First-principles data

r2SCAN meta-GGA predicts that tetragonal Sn2CaS3 in #139 has a unit cell volume of 290.8 Å³ and a number of atoms in the cell of 12.
DFT (PBEsol) gives cubic MnZrBa2O6 in #225 (remark: not the ground state) a unit cell volume of 515.5 Å³ and a number of formula units Z of 4.
DFT-LDA predicts that trigonal ordered Hg0.5Cd0.5S0.5Te0.5 in #156 has a cell volume V (4 atoms) of 112.6 Å³.
r2SCAN meta-GGA predicts that Sr6HfO8 in Fm-3m has a volume of the unit cell of 1043 Å³ and a number of atoms in the cell of 60.
MACE-MPA-0 (machine-learned potential) gives rhombohedral HfSrS3 in #148 a unit cell volume (hexagonal axes, 30 atoms) of 771.1 Å³.
PET-OMat-S (machine-learned potential) predicts that tetragonal NbTiO4 in #115 has a unit cell volume of 63.33 Å³ and a number of atoms in the cell of 6.
r2SCAN meta-GGA gives La3PdGa3Ge2 in P-62m a unit cell volume of 205.1 Å³, a number of atoms in the cell of 9 and a volume per atom of 22.79 Å³.
vdW-DF-cx gives wurtzite InN in P63mc a unit-cell volume (4 atoms) of 62.51 Å³.